First-principles data

MgFeGaO4 (Imma), at 300 K
functional: r2SCAN+U
size of cubic forces relative to harmonic forces in per cent for classical thermal motion: 15
Γ_4ph as a percentage of Γ_total for heat-carrying phonons: 3
coherence contribution to lattice thermal conductivity in percent: 2

(112)-oriented Ba5Ga2In surface (I4/mcm, tetragonal), terminated by Ba over 2 Ba
functional: r2SCAN meta-GGA
work function: 2.13 eV

AgAlSe2 (P-4m2), +2.4% biaxial strain in the (001) plane
functional: MACE-MPA-0+D3(BJ) (machine-learned potential)
E_strain: 4.664 meV atom⁻¹
average in-plane stress (σxx + σyy)/2 (tensile > 0): 1.268 GPa

Cu2HgSiS4 (Pmn21), self-trapped hole
functional: r2SCAN meta-GGA
remark: no self-trapped carrier was found
polaron self-trapping energy: 0.00 eV

ordered Mg0.8Cd0.2Se (P3m1, trigonal)
functional: r2SCAN+rVV10
formation energy: -1.31 eV atom⁻¹

RaAlSi4O3N5 (Cmc21)
functional: r2SCAN meta-GGA
calculated direct gap Eg^dir: 3.60 eV
bandgap calculated with spin–orbit coupling (SOC): 3.55 eV

BrSe4V (C2/c, monoclinic)
functional: r2SCAN+rVV10
electron effective mass m*: 2.00 m0

Co2Ni3 (R-3m, rhombohedral)
functional: r2SCAN meta-GGA
electronic density of states at the Fermi level N(EF): 0.97 per eV per atom

Cl5GeK2Li (Cmc2_1, orthorhombic)
functional: r2SCAN+rVV10
formation energy: -1.76 eV atom⁻¹

Ag2ClCsI2 (Cmcm, orthorhombic)
functional: r2SCAN+rVV10
cesium electric field gradient (Vzz): 5.22 ×10²¹ V/m²
η of the EFG at Cs: 0.21
magnitude of CQ(Cs): 0.433 MHz
highest pure quadrupole resonance frequency of cesium: 0.092 MHz
silver electric field gradient (Vzz): 5.20 ×10²¹ V/m²
η of the EFG at Ag: 0.83

(112)-oriented BBe2N4P surface (I-4, tetragonal)
functional: r2SCAN meta-GGA
specific surface energy: 2.92 J/m2

Cu6MoO8 (Pm-3, cubic)
functional: r2SCAN+U
B/G: 3.91
speed of longitudinal sound waves: 5.99 km/s
transverse acoustic velocity: 2.61 km/s
average sound velocity: 2.95 km/s
Debye temperature: 399 K
amorphous limit of the lattice thermal conductivity: 1.3 W/(m K)

N2SeZr2 (P6_3/mmc, hexagonal), Nb atom occupying a Zr lattice site
functional: r2SCAN with HSE06 band edges
remark: further charges may be stable
(+/0) CTL above the VBM: 1.14 eV
(+/0) CTL below the CBM: 0.01 eV

AlCaSn (P6_3/mmc, hexagonal)
functional: r2SCAN meta-GGA
calculated density: 3.97 g/cc
E_coh: 3.47 eV atom⁻¹
DOS(EF): 0.111 per eV per atom

BiC2SnZr4 (P-6m2, hexagonal)
functional: r2SCAN meta-GGA
Im ε_inter at ħω = 3 eV: 12
Im ε_inter at ħω = 5 eV: 11

(100)-oriented Co4Cu surface (I4/m, tetragonal), 8.2-Å-thick slab
functional: DFT (PBEsol)
work function: 4.51 eV

Ni3RhTi3 (P6_3/m, hexagonal)
functional: r2SCAN meta-GGA
dNN(Ti–Ni): 2.40 Å
dNN(Ti–Rh): 2.72 Å

melilite-type Be2GeLa2O7
functional: r2SCAN shifted to the HSE06 gap
absorption threshold for vertical transitions at α = 1 μm⁻¹: 6.30 eV
calculated blueshift of the absorption onset from the bandgap: 0.34 eV
absorption threshold for vertical transitions at α = 10 μm⁻¹: 6.83 eV
589 nm absorption coefficient due to k-conserving transitions: 0.00 per μm
limiting efficiency of a 0.5-micrometre-thick solar cell based on the direct absorption spectrum: 0.0 %

GaZn3 (Pm-3m, cubic)
functional: r2SCAN meta-GGA
σ_abs/V for a small spherical nanoparticle in water at λ = 400–700 nm: 5.0 μm²/μm³
σ_abs/V for a small spherical nanoparticle in water at λ = 700–1350 nm: 0.54 μm²/μm³

Mg2NiZn3 (R-3m, rhombohedral)
functional: r2SCAN meta-GGA
optical dielectric constant (real part, 633 nm): -5.2
imaginary permittivity ε″ at 633 nm: 25

C7Si4Ti3 (R3m, rhombohedral), under 1.5 GPa pressure
functional: HSE06 hybrid DFT
calculated Eg (direct): 1.972 eV
median ħω of optical transitions: 5.022 eV

AgAu2Ga (P4/mmm, tetragonal)
functional: r2SCAN meta-GGA
Fermi-level DOS projected onto Au 5d orbitals (per eV per Au atom): 0.075
Fermi-level DOS projected onto Ag 4d orbitals (per eV per Ag atom): 0.059
Fermi-level DOS projected onto Ga 4s orbitals (per eV per Ga atom): 0.11
Fermi-level DOS projected onto Ga 4p orbitals (per eV per Ga atom): 0.36

strontium oxyorthosilicate (P4/ncc, tetragonal)
functional: HSE06 hybrid DFT
calculated direct gap Eg^dir: 5.59 eV
bandgap calculated with spin–orbit coupling (SOC): 5.56 eV

GeIn4S3 (I4/mmm, tetragonal)
functional: r2SCAN meta-GGA
calculated bandgap: 0.00 eV